First-principles data

## Fe$_{3}$Pt$_{7}$ (space group P4/mmm)
r2SCAN meta-GGA results
net magnetic moment: 0.00 μB per formula unit

## TiCd$_{2}$ (space group P6$_{3}$/mmc)
DFT (PBE) results
remark: another spin order may be lower
net magnetic moment: 1.39 μB per formula unit